First-principles data

Ni3Mo2O8(SeO3) (space group P-1)
functional: r²SCAN+U
unit cell volume (34 atoms): 400.9 Å³

Sr5O4 (space group I4/m)
functional: r2SCAN meta-GGA
unit cell volume: 362.7 Å³
number of atoms in the cell: 18

Ba₂SbTaO₆ (space group P4/mmm)
functional: MACE-MPA-0 (machine-learned potential)
unit cell volume: 156.3 Å³
number of formula units Z: 1

LiAlH4 (space group P21/c)
functional: r2SCAN meta-GGA
unit cell volume (Z = 2): 101.4 Å³